Simulation summary

| formula | symmetry | method | result |
|---|---|---|---|
| PbGe3O8 | Cmmm | PBE | volume of the unit cell (Z = 2) 261.7 Å³ |
| ThBiSe | P4/nmm | PBEsol | unit cell volume (Z = 2) 162.9 Å³ |
| HfZr₂VN₄ | Cmmm | MACE-MPA-0 (machine-learned potential) | unit-cell volume (Z = 2) 182.4 Å³ |
| monoclinic double perovskite strontium yttrium niobate | - | r2SCAN | unit cell volume (Z = 2) 281.8 Å³ |
| ZnVAsO₆ | Cm | PBEsol | conventional cell volume (18 atoms) 218.8 Å³ |
| W₂CrO₉ | Cmmm | PBEsol | volume of the conventional unit cell (Z = 2) 342.8 Å³; volume per atom 14.28 Å³ |
| AlGaBi₂ | P4̄m2 | PBEsol | cell volume V 107.9 Å³; number of formula units Z 1 |
| Cu₁₂Sb₄S₁₃ tetrahedrite | - | SCAN | cell volume (58 atoms) 1085 Å³; volume per atom 18.70 Å³ |